## Ag$_5$Hf in P4/mmm, #123
DFT-PBEsol results
unit cell volume (6 atoms): 104.0 Å³
volume per atom: 17.33 Å³

## Ga$_5$CuPd in C2/c, #15
DFT-r2SCAN results
unit cell volume (Z = 4): 462.0 Å³

## HfTiCN in P4/mmm, #123
DFT-PBEsol results
unit cell volume: 43.39 Å³
number of formula units Z: 1

## VTaO$_5$ in Cmcm, #63
PET-MAD-S 1.6 (machine-learned potential) results
unit cell volume (28 atoms): 446.9 Å³

## Ge in P6/mmm
GFN1-xTB (tight binding) results
unit cell volume: 18.99 Å³
number of atoms in the cell: 1

## Ni$_3$Nb in Pmmn, #59
r²SCAN+rVV10 results
unit cell volume: 95.44 Å³
number of atoms in the cell: 8

## rock salt InP
GFN1-xTB (tight binding) results
unit cell volume: 160.9 Å³
number of formula units Z: 4
volume per atom: 20.11 Å³

## CuPt in Amm2, #38
DFT-PBEsol results
remark: doubtful
unit cell volume: 56.72 Å³
number of formula units Z: 2

## NbScSr$_2$O$_6$ in P4/mmm, #123
LAK results
unit cell volume (10 atoms): 138.1 Å³

## Mo$_4$WSi$_3$ in I4/mcm, #140
DFT-r2SCAN results
unit cell volume (Z = 4): 456.6 Å³

## AlB$_2$ in P6/mmm, #191
WC results
unit cell volume: 25.70 Å³
number of formula units Z: 1

## Al5N2As3 in R3m
BEEF-vdW results
unit cell volume (hexagonal axes, 30 atoms): 538.8 Å³

## BaSb2O6 in Pbam
HISS results
unit cell volume: 240.4 Å³
number of atoms in the cell: 18

## Lu$_4$Sr$_2$Si$_9$CN$_{16}$ in Cm, #8
DFT-r2SCAN results
unit cell volume (Z = 2): 789.8 Å³

## MoNb$_7$ in I4/mmm, #139
GFN1-xTB (tight binding) results
unit cell volume: 296.7 Å³
number of atoms in the cell: 16
volume per atom: 18.55 Å³

## Sn$_2$Al$_8$Zn$_{15}$Ag$_8$Te$_{31}$ in P1, #1
HSEsol results
unit cell volume (Z = 1): 1878 Å³
volume per atom: 29.34 Å³

## Na2GaH5 in I-42d
DFT-r2SCAN results
unit cell volume: 450.6 Å³
number of formula units Z: 4
volume per atom: 14.08 Å³

## wurtzite AlN in P63mc
DFT-PBEsol results
unit cell volume (Z = 2): 41.84 Å³

## AlNiZr in Pnma, #62
DFT-r2SCAN results
unit cell volume (12 atoms): 191.0 Å³

## cubic HfO2 in Fm-3m
DFT-PBEsol results
unit cell volume: 126.5 Å³
number of formula units Z: 4
volume per atom: 10.54 Å³

## Ga$_4$Ti$_3$HfSb$_4$ in I4mm, #107
DFT-r2SCAN results
unit cell volume: 474.8 Å³
number of formula units Z: 2

## CsCN$_5$ in P2$_1$/c, #14
DFT-r2SCAN results
unit cell volume: 459.8 Å³
number of atoms in the cell: 28

## Ca7Pt24GeO48 in Cmmm
DFT-PBEsol results
unit cell volume: 1882 Å³
number of formula units Z: 2

## Zr$_2$S$_3$Te in P3m1, #156
PBE+D3(BJ) results
unit cell volume: 140.0 Å³
number of formula units Z: 1
volume per atom: 23.34 Å³

## TiSiC$_2$ in R3m, #160
PET-OMAD-S (machine-learned potential) results
unit cell volume (hexagonal axes): 139.7 Å³
number of formula units Z: 3

## BaCsTeF in P4/nmm, #129
DFT-PBEsol results
unit cell volume: 261.6 Å³
number of formula units Z: 2

## CoNiCu3 in Imm2
DFT-PBEsol results
unit cell volume (Z = 2): 109.3 Å³
volume per atom: 10.93 Å³

## YRhGe2 in Immm
DFT-PBE results
unit cell volume: 612.8 Å³
number of formula units Z: 8
volume per atom: 19.15 Å³

## PbCd3S4 in Pm
DFT (LDA) results
unit cell volume (8 atoms): 198.7 Å³

## In$_5$Se in Cm, #8
MACE-MPA-0 (machine-learned potential) results
unit cell volume (Z = 2): 338.2 Å³

## TaHfK$_2$O$_6$ in Fm$\bar{3}$m, #225
DFT-HSE06 results
unit cell volume (Z = 4): 539.7 Å³

## VPtSbS$_6$ in P2/m, #10
r²SCAN+rVV10 results
unit cell volume (Z = 4): 738.4 Å³
volume per atom: 20.51 Å³